First-principles data

We ran Stillinger-Weber (force field) on Zn2SeTe (space group No. 160) (R3m order with 38% unlike pairs) and found that its energy difference ΔE with respect to the R3m arrangement having 25% dissimilar-atom pairs is 0.341 meV atom⁻¹.